Crystal & Space group & Functional & Result \\
\hline
FeSnSe3 & C222 & HSE06+D3 & volume of the conventional unit cell 517.0 Å³; number of atoms in the cell 20 \\
Ca₂ScSbO₆ & R3, #146 & r2SCAN meta-GGA & unit cell volume (hexagonal axes, Z = 3) 371.1 Å³ \\